Computed values

## hexagonal U2OsAl3 in P63/mmc
r2SCAN results
vibrational free energy (50 K): 34 meV/atom
vibrational free energy (100 K): 30 meV/atom
vibrational free energy (200 K): 11 meV/atom
vibrational free energy (298 K): -18 meV/atom
vibrational free energy (600 K): -150 meV/atom
vibrational free energy (1000 K): -384 meV/atom